DFT results

Calculations on Ti(PO4)F (C2/c) with r2SCAN meta-GGA yield an elastic constant C46 of -6.6 GPa.